{"formula": "Pb3ZnSnS5", "sg": "I4mm", "xc": "PET-OMAD-S (machine-learned potential)", "unit-cell volume (20 atoms) [Å³]": 478.0, "volume per atom [Å³]": 23.90}
{"formula": "GaSbO4", "sg": "P-421m", "xc": "r²SCAN+rVV10", "unit cell volume [Å³]": 128.3, "number of formula units Z": 2, "volume per atom [Å³]": 10.69}
{"formula": "YRhP", "sg": "I4_1md", "xc": "DFT-PBEsol", "cell volume [Å³]": 216.6, "number of formula units Z": 4}
{"formula": "Ga4P2AsSb", "sg": "Pmm2", "xc": "DFT (LDA)", "volume of the conventional unit cell [Å³]": 177.4, "number of formula units Z": 1}
{"formula": "Al3GaSb4", "sg": "P-43m", "xc": "PET-OMAD-S (machine-learned potential)", "volume of the conventional unit cell [Å³]": 231.9, "number of atoms in the cell": 8}
{"formula": "cubic perovskite BaZrS3", "xc": "DFT-r2SCAN", "volume of the conventional unit cell [Å³]": 127.4, "number of formula units Z": 1}
{"formula": "In2O2BrI", "sg": "P4mm", "xc": "PBE+D3", "cell volume [Å³]": 128.8, "number of atoms in the cell": 6}
{"formula": "NaCrO2", "sg": "R-3m", "xc": "DFT-PBE", "volume of the unit cell (hexagonal axes, Z = 3) [Å³]": 151.2}
{"formula": "simple hexagonal Sn", "xc": "DFT-PBEsol", "unit cell volume (1 atom) [Å³]": 26.64}
{"formula": "KLaTi2O6", "sg": "I-42m", "xc": "DFT-PBEsol", "unit cell volume (20 atoms) [Å³]": 233.5, "volume per atom [Å³]": 11.67}
{"formula": "RaBr2", "sg": "Pnma", "xc": "r²SCAN+rVV10", "unit cell volume [Å³]": 430.8, "number of formula units Z": 4}
{"formula": "BaPb3F8", "sg": "Pm-3m", "xc": "DFT-PBEsol", "unit cell volume [Å³]": 210.9, "number of atoms in the cell": 12}
{"formula": "Dy6Zn23", "sg": "Fm-3m", "xc": "DFT-r2SCAN", "unit cell volume [Å³]": 1967, "number of atoms in the cell": 116}
{"formula": "TiCN2", "sg": "P2/c", "xc": "DFT-r2SCAN", "volume of the unit cell [Å³]": 162.1, "number of formula units Z": 4}
{"formula": "HfSnO4", "sg": "Cmmm", "xc": "DFT-PBE", "conventional cell volume [Å³]": 152.0, "number of atoms in the cell": 12}
{"formula": "Cu2TiO3(SeO3)", "sg": "P-1", "xc": "r²SCAN+rVV10", "unit cell volume [Å³]": 236.8, "number of atoms in the cell": 20, "volume per atom [Å³]": 11.84}